DFT results

According to r2SCAN+rVV10 with HSE06 band edges, the R3m BaTiO3(11-20)/Fddd Sc2Te3(001) heterojunction has a valence band offset E_v(BaTiO3) − E_v(Sc2Te3) of -2.99 eV and a conduction band offset E_c(BaTiO3) − E_c(Sc2Te3) of 0.34 eV. According to r2SCAN+rVV10 with HSE06 band edges, the Fm-3m RbCl(100)/Pnma SrH2(100) heterojunction has a valence band offset E_v(RbCl) − E_v(SrH2) of -2.76 eV and a conduction band offset E_c(RbCl) − E_c(SrH2) of -0.679 eV. According to r2SCAN+rVV10 with HSE06 band edges, the P-3m1 HfS2(0001)/P2_1/m ZrS3(001) heterojunction has a valence band offset E_v(HfS2) − E_v(ZrS3) of -0.104 eV and a conduction band offset E_c(HfS2) − E_c(ZrS3) of -0.224 eV. According to r2SCAN+rVV10 with HSE06 band edges, the Cm AlGa3N4(010) [wurtzite (11-20)]/P-4m2 AlInP2(100) [zincblende (110)] heterojunction has a valence band offset E_v(AlGa3N4) − E_v(AlInP2) of -1.46 eV and a conduction band offset E_c(AlGa3N4) − E_c(AlInP2) of 0.08 eV. At the r2SCAN+rVV10 with HSE06 band edges level, the Fm-3m NaCl(110)/R-3m Ba3As2O8(0001) heterojunction, coincidence cell 4 shows a valence band offset E_v(NaCl) − E_v(Ba3As2O8) of 0.117 eV and a conduction band offset E_c(NaCl) − E_c(Ba3As2O8) of 0.533 eV. According to r2SCAN+rVV10 with HSE06 band edges, the F-43m CuI(100)/F-43m CdSe(100) heterojunction, coincidence cell 3 (remark: not checked against measurements) has a valence band offset E_v(CuI) − E_v(CdSe) of 1.04 eV and a conduction band offset E_c(CuI) − E_c(CdSe) of 2.21 eV. At the r2SCAN+rVV10 with HSE06 band edges level, the P4/nmm SrTiN2(001)/I4/mmm Sr2TiO4(001) heterojunction shows a valence band offset E_v(SrTiN2) − E_v(Sr2TiO4) of 1.87 eV and a conduction band offset E_c(SrTiN2) − E_c(Sr2TiO4) of 0.256 eV. According to r2SCAN+rVV10 with HSE06 band edges, the P2_12_12_1 BeO2H2(001)/I4/mmm CaO2(001) heterojunction has a valence band offset E_v(BeO2H2) − E_v(CaO2) of -0.889 eV and a conduction band offset E_c(BeO2H2) − E_c(CaO2) of 1.60 eV. According to r2SCAN+rVV10 with dielectric-dependent hybrid r2SCAN band edges, I-42d ZnGeP2(100) on I-42d ZnSiAs2(100), fit 3 (remark: not checked against measurements) has a valence band offset E_v(ZnGeP2) − E_v(ZnSiAs2) of -0.22 eV and a conduction band offset E_c(ZnGeP2) − E_c(ZnSiAs2) of -0.12 eV. According to r2SCAN+rVV10, the I-42d MgSiAs2(101)/I-42d ZnGeAs2(101) heterojunction, coincidence cell 3 (remark: not checked against measurements) has a valence band offset E_v(MgSiAs2) − E_v(ZnGeAs2) of -0.59 eV and a conduction band offset E_c(MgSiAs2) − E_c(ZnGeAs2) of 0.26 eV. According to r2SCAN+rVV10 with HSE06 band edges, the F-43m GaN(110)/Fd-3m MgSc2S4(110) heterojunction has a valence band offset E_v(GaN) − E_v(MgSc2S4) of -0.12 eV and a conduction band offset E_c(GaN) − E_c(MgSc2S4) of 0.27 eV.